Simulation summary

- calcium tungstate (I41/a): PET-MAD (a learned potential that was trained on r²SCAN), at its own relaxed structure and not DFT's volume of the unit cell (24 atoms) 312.5 Å³
- CuAl5 (Pmmm): PET-OMAD-S (machine-learned potential) volume of the unit cell 91.00 Å³, number of atoms in the cell 6, volume per atom 15.17 Å³
- zinc titanium nitride (I-42d): DFT (PBEsol) cell volume V 188.7 Å³, number of formula units Z 4
- Zr8O3N2 (C2/m): r2SCAN meta-GGA cell volume (Z = 2) 385.8 Å³
- CaMnF6 (R-3): r2SCAN meta-GGA (remark: doubtful: two programs disagree under PBEsol) cell volume V (hexagonal axes) 331.8 Å³, number of formula units Z 3
- AlB2-type zirconium diboride (P6/mmm): r²SCAN+SOC volume of the conventional unit cell 30.85 Å³, number of atoms in the cell 3
- Li2Sn2Se3 (C2/m): PET-MAD-S 1.6 (machine-learned potential) cell volume V 346.5 Å³, number of atoms in the cell 14
- Ag6BiSbO8 (P2): DFT (PBEsol) volume of the conventional unit cell (16 atoms) 224.9 Å³
- Hf6CN2 (P-31m): r²SCAN+SOC volume of the unit cell (9 atoms) 141.7 Å³
- hexagonal diamond (carbon): r2SCAN meta-GGA unit-cell volume 22.68 Å³, number of atoms in the cell 4
- IrGa2 (Fm-3m): DFT (PBEsol) unit cell volume 201.8 Å³, number of formula units Z 4
- vanadium(II) bromide (P-3m1): LDA+U (remark: not the ground state) conventional cell volume (Z = 1) 73.25 Å³, volume per atom 24.41 Å³
- AlInGa4P2Sb4 (Cm): HSE06 hybrid DFT unit cell volume (Z = 2) 648.4 Å³, volume per atom 27.02 Å³
- sodium bromate (P213): HSE06 hybrid DFT volume of the conventional unit cell (20 atoms) 306.4 Å³
- zinc-blende CdSe (F-43m): DFT (PBE) cell volume 238.6 Å³, number of formula units Z 4
- Ag2CaSnSe4 (I-42m): HSE06 hybrid DFT cell volume 474.6 Å³, number of formula units Z 2
- HfZrCSb (P63mc): HISS+SOC volume of the conventional unit cell (Z = 2) 139.2 Å³
- Au4Ag3 (Immm): DFT (PBEsol) volume of the unit cell 235.4 Å³, number of atoms in the cell 14
- MoCr6Co (P-6m2): vdW-DF-cx unit-cell volume 95.15 Å³, number of formula units Z 1
- SrMgNH (R3m): r2SCAN meta-GGA unit cell volume (hexagonal axes, 12 atoms) 183.4 Å³, volume per atom 15.28 Å³
- Dy3Fe6Co5B4 (P6/mmm): DFT (PBE) cell volume V 218.7 Å³, number of atoms in the cell 18
- Mg3Rh8Tl4Sn3 (R-3m): r2SCAN meta-GGA unit-cell volume (hexagonal axes, Z = 3) 968.8 Å³
- Mg2MnTiO5 (Ima2): r²SCAN+U cell volume (36 atoms) 410.4 Å³
- AgCuO (Cmme): DFT (PBEsol) unit-cell volume (12 atoms) 175.6 Å³, volume per atom 14.63 Å³
- Hg2Zn3S2Se3 (Imm2): DFT (PBEsol) unit cell volume 468.1 Å³, number of atoms in the cell 20
- ZnFe2Te4 (I-4): r²SCAN+rVV10 volume of the unit cell (14 atoms) 406.4 Å³
- ScSb3STe5 (R3m): PBE+D3(BJ) cell volume V (hexagonal axes, 30 atoms) 882.7 Å³
- Tl4Nb2S11 (C2): r2SCAN meta-GGA unit-cell volume (34 atoms) 971.7 Å³, volume per atom 28.58 Å³
- C2N2S4 (P21/c): rVV10 unit cell volume (32 atoms) 676.9 Å³
- ZrHfSiGe (Pmm2): r2SCAN meta-GGA volume of the conventional unit cell 147.7 Å³, number of formula units Z 2
- Mg2Zn3O5 (C2/m): rigid-ion Morse (force field) conventional cell volume 184.8 Å³, number of atoms in the cell 20
- tantalum arsenide (I41md): PET-OMAD-S (machine-learned potential) volume of the unit cell (Z = 4) 136.6 Å³